Computed values

compound; symmetry; method; V/N [Å^3/atom]
NOTi₆; P3̄1c; r2SCAN; 13.6